Computed values

[DFT (PBEsol)] SnCdNaKS₄ (No. 82), I-4-ordered, unlike-pair fraction 33%: heat of formation = -0.72 eV atom⁻¹
[HSE06 hybrid DFT] chalcostibite CuSbS2 (Pnma), interstitial H: (+/−) thermodynamic transition level above the valence band edge = 0.96 eV, (+/−) thermodynamic transition level below the conduction band edge = 0.66 eV
[r²SCAN shifted to the HSE06 gap] V₂LuK₂RbO₈ (No. 164): refractive index at 589 nm (E ⊥ c) = 1.86, n (E ∥ c, λ = 589 nm) = 1.93
[r2SCAN meta-GGA] NiBa₂Te₂F₂ (No. 115): average QTAIM atomic volume of Ba = 25.2 Å3, average QTAIM atomic volume of Ni = 15.4 Å3, average QTAIM atomic volume of Te = 39.2 Å3, average QTAIM atomic volume of F = 15.3 Å3
[r2SCAN meta-GGA] Ba2SrCaP2O (Immm): aggregate shear-wave velocity V_S = 2.821 km s⁻¹, Debye temperature Θ_D from the average sound velocity = 309.4 K
[r2SCAN meta-GGA] Al₃GaPt₄Sr₂ (No. 115): bare conduction-electron plasma energy E_p = 4.93 eV, smallest principal value of unscreened ħω_p = 3.31 eV, lowest volume plasmon energy E_p = 12.23 eV, negative of the ratio of the real to the imaginary part of the permittivity at 633 nm = 0.80, α_s (opaque sample) = 31 %, visible transmittance T_vis at a film thickness of 10 nm = 34 %
[DFT (PBEsol)] Y3TiO (Pm-3m): lowest ω_opt(Γ) (< 0 if imaginary) = 134.8 1/cm
[r2SCAN meta-GGA] CaZnSn (P63mc): SC transition temperature (mu star = 0.10) = 0.00 K, SC transition temperature (mu star = 0.16) = 0.00 K